{"compound": "CaVO6P", "space_group": "No. 14", "method": "DFT-r2SCAN", "elastic tensor component C46 [GPa]": -8.5}
{"compound": "Zr6O11", "space_group": "Pmm2", "method": "DFT-r2SCAN", "elastic tensor component C11 [GPa]": 332, "elastic tensor component C12 [GPa]": 185, "elastic tensor component C13 [GPa]": 59.3, "elastic tensor component C22 [GPa]": 371, "elastic tensor component C23 [GPa]": 67.9, "elastic tensor component C33 [GPa]": 280}
{"compound": "Ru2La5", "space_group": "No. 15", "method": "DFT-r2SCAN", "elastic tensor component C46 [GPa]": -1.5}
{"compound": "SnCuNa3Se4", "space_group": "No. 14", "method": "r²SCAN+rVV10", "elastic tensor component C11 [GPa]": 35.9, "elastic tensor component C12 [GPa]": 19.5, "elastic tensor component C13 [GPa]": 23.4, "elastic tensor component C22 [GPa]": 55.1, "elastic tensor component C23 [GPa]": 21.2, "elastic tensor component C33 [GPa]": 46.3}
{"compound": "Ba8CuGa2", "space_group": "C2/m", "method": "DFT-r2SCAN", "elastic tensor component C46 [GPa]": 1.1}
{"compound": "Ni4La2SbP3", "space_group": "No. 115", "method": "DFT-r2SCAN", "elastic tensor component C11 [GPa]": 182, "elastic tensor component C12 [GPa]": 100, "elastic tensor component C13 [GPa]": 101, "elastic tensor component C33 [GPa]": 202, "elastic tensor component C44 [GPa]": 70.2, "elastic tensor component C66 [GPa]": 56.8}
{"compound": "Sn2LaBa", "space_group": "No. 63", "method": "DFT-r2SCAN", "elastic tensor component C11 [GPa]": 69.8, "elastic tensor component C12 [GPa]": 21.8, "elastic tensor component C13 [GPa]": 32.9, "elastic tensor component C22 [GPa]": 64.2, "elastic tensor component C23 [GPa]": 18.0, "elastic tensor component C33 [GPa]": 80.4}
{"compound": "PtNiO3", "space_group": "No. 148", "method": "r²SCAN+U", "elastic tensor component C15 [GPa]": -23.2}
{"compound": "AuNb4C2Se", "space_group": "No. 187", "method": "DFT-r2SCAN", "elastic tensor component C11 [GPa]": 291, "elastic tensor component C12 [GPa]": 69.1, "elastic tensor component C13 [GPa]": 173, "elastic tensor component C33 [GPa]": 303, "elastic tensor component C44 [GPa]": 92.3}
{"compound": "Sr4As2O", "space_group": "No. 139", "method": "r²SCAN+rVV10", "elastic tensor component C11 [GPa]": 118, "elastic tensor component C12 [GPa]": 19.0, "elastic tensor component C13 [GPa]": 25.9, "elastic tensor component C33 [GPa]": 101, "elastic tensor component C44 [GPa]": 32.3, "elastic tensor component C66 [GPa]": 33.3}
{"compound": "InFe2Y2", "space_group": "No. 65", "method": "DFT-r2SCAN", "elastic tensor component C44 [GPa]": 37.8, "elastic tensor component C55 [GPa]": 54.1, "elastic tensor component C66 [GPa]": 57.3}
{"compound": "MgTiWO6", "space_group": "P-31c", "method": "DFT-r2SCAN", "elastic tensor component C11 [GPa]": 326, "elastic tensor component C12 [GPa]": 142, "elastic tensor component C13 [GPa]": 65.3, "elastic tensor component C33 [GPa]": 170, "elastic tensor component C44 [GPa]": 59.1, "elastic tensor component C15 [GPa]": -3.5}
{"compound": "UMgB2O7", "space_group": "No. 57", "method": "DFT-r2SCAN", "elastic tensor component C11 [GPa]": 283, "elastic tensor component C12 [GPa]": 116, "elastic tensor component C13 [GPa]": 18.4, "elastic tensor component C22 [GPa]": 224, "elastic tensor component C23 [GPa]": 26.7, "elastic tensor component C33 [GPa]": 125}
{"compound": "Tb(HCO2)3 (terbium formate)", "space_group": "No. 160", "method": "DFT-r2SCAN", "elastic tensor component C11 [GPa]": 154, "elastic tensor component C12 [GPa]": 81.8, "elastic tensor component C13 [GPa]": 57.2, "elastic tensor component C33 [GPa]": 144, "elastic tensor component C44 [GPa]": 37.9, "elastic tensor component C14 [GPa]": -8.5}
{"compound": "rhombohedral aluminum fluoride", "method": "DFT-r2SCAN", "elastic tensor component C11 [GPa]": 119, "elastic tensor component C12 [GPa]": -44.4, "elastic tensor component C13 [GPa]": 34.3, "elastic tensor component C33 [GPa]": 190, "elastic tensor component C44 [GPa]": 86.4, "elastic tensor component C14 [GPa]": -32.0}
{"compound": "Ir2Hf2Ca", "space_group": "No. 139", "method": "DFT-r2SCAN", "elastic tensor component C11 [GPa]": 159, "elastic tensor component C12 [GPa]": 122, "elastic tensor component C13 [GPa]": 101, "elastic tensor component C33 [GPa]": 202, "elastic tensor component C44 [GPa]": 30.7, "elastic tensor component C66 [GPa]": 56.0}